Computed values

CsCl-type PrMg by DFT (r2SCAN) → superconducting gap with the 4f electrons treated as nonmagnetic 0.17 meV, pairing gap spread in the absence of 4f magnetic moments 42 %, London magnetic penetration depth with 4f moments neglected 70 nm, ξ (no 4f moments) 290 nm, electronic heat capacity coefficient renormalised by electron-phonon coupling 8.0 mJ/(K² mol of formula units), spin-summed density of states at the Fermi energy 1.10 per eV per atom